{"formula": "wurtzite GaSb", "sg": "P63mc", "xc": "PET-MAD-S 1.6+D3(BJ) (machine-learned potential)", "unit cell volume (Z = 2) [Å³]": 113.7, "volume per atom [Å³]": 28.42}
{"formula": "tetragonal Co5Pt4", "sg": "I4/mmm", "xc": "MACE-MPA-0 (machine-learned potential)", "volume of the unit cell [Å³]": 239.0, "number of atoms in the cell": 18}
{"formula": "rhombohedral CGaGeV", "sg": "R3m", "xc": "PBEsol", "remark": "doubtful", "volume of the unit cell (hexagonal axes) [Å³]": 181.7, "number of formula units Z": 3}
{"formula": "cubic C4V3Zr", "sg": "Pm-3m", "xc": "optB88-vdW", "cell volume (8 atoms) [Å³]": 81.40}
{"formula": "triclinic NaO6VW", "sg": "P-1", "xc": "r²SCAN", "volume of the conventional unit cell (Z = 2) [Å³]": 231.7}
{"formula": "cubic AlRh2Ti", "sg": "Fm-3m", "xc": "HSE06", "volume of the conventional unit cell (Z = 4) [Å³]": 221.9}
{"formula": "rutile F2Mg", "sg": "P42/mnm", "xc": "r²SCAN", "unit cell volume (Z = 2) [Å³]": 65.10}
{"formula": "orthorhombic Al4CO3S", "sg": "Cmc21", "xc": "r²SCAN", "unit-cell volume [Å³]": 485.6, "number of formula units Z": 4, "volume per atom [Å³]": 13.49}
{"formula": "hexagonal InPdSr", "sg": "P-62m", "xc": "r²SCAN", "unit cell volume (Z = 3) [Å³]": 223.7, "volume per atom [Å³]": 24.85}
{"formula": "rhombohedral B2CoO6Si", "sg": "R-3", "xc": "r²SCAN+U", "conventional cell volume (hexagonal axes, 30 atoms) [Å³]": 247.2, "volume per atom [Å³]": 8.240}
{"formula": "tetragonal Bi2BrLuO4", "sg": "P4/mmm", "xc": "r²SCAN+rVV10", "unit cell volume (8 atoms) [Å³]": 134.2, "volume per atom [Å³]": 16.78}
{"formula": "LuFe4B3O10", "sg": "Cm", "xc": "PBE+U", "unit cell volume [Å³]": 384.1, "number of formula units Z": 2}
{"formula": "tetragonal PdSe", "sg": "P42/mmc", "xc": "HSE06", "volume of the unit cell [Å³]": 87.59, "number of formula units Z": 2}
{"formula": "orthorhombic Al2F7Ga", "sg": "Pmc21", "xc": "r²SCAN", "unit-cell volume (Z = 2) [Å³]": 244.2}
{"formula": "hcp Au", "sg": "P63/mmc", "xc": "r²SCAN", "unit cell volume (2 atoms) [Å³]": 35.13}
{"formula": "tetragonal GeO2", "sg": "I41/amd", "xc": "r²SCAN+rVV10", "volume of the unit cell (12 atoms) [Å³]": 123.2, "volume per atom [Å³]": 10.27}